First-principles data

At the r2SCAN+rVV10 level, P42/nmc ZrO2(101) on monolayer SnS2 (remark: this method missed its lab check) shows a total (electronic + ionic) dielectric constant of the film's bulk phase along the interface normal of 49.9 and an ion-clamped dielectric constant of the film's bulk crystal perpendicular to the film plane of 5.11. According to r2SCAN+rVV10, monolayer WSe2 with an orthorhombic SrHfO3 (001) overlayer (remark: this method missed its lab check) has a total (electronic + ionic) dielectric constant of the film's bulk phase along the interface normal of 25.9 and an ion-clamped dielectric constant of the film's bulk crystal perpendicular to the film plane of 4.13. At the r2SCAN+rVV10 level, fcc Rh (111) with a SiO2 (100) (P41212) overlayer (remark: this method missed its lab check) shows a total (electronic + ionic) dielectric constant of the film's bulk phase along the interface normal of 4.10 and an ion-clamped dielectric constant of the film's bulk crystal perpendicular to the film plane of 2.25. At the r2SCAN+rVV10 level, cubic NiAl (110) with a perovskite YScO3 (001) overlayer (remark: this method missed its lab check) shows a total (electronic + ionic) dielectric constant of the film's bulk phase along the interface normal of 23.9 and an ion-clamped dielectric constant of the film's bulk crystal perpendicular to the film plane of 4.44. According to r2SCAN+rVV10, orthorhombic NiSi (011) with a hexagonal AlN (10-10) overlayer (remark: this method missed its lab check) has a total (electronic + ionic) dielectric constant of the film's bulk phase along the interface normal of 7.74 and an ion-clamped dielectric constant of the film's bulk crystal perpendicular to the film plane of 4.19. At the r2SCAN+rVV10 level, hexagonal WC (10-10) with an orthorhombic LaScO3 (100) overlayer (remark: this method missed its lab check) shows a total (electronic + ionic) dielectric constant of the film's bulk phase along the interface normal of 28.2 and an ion-clamped dielectric constant of the film's bulk crystal perpendicular to the film plane of 4.65.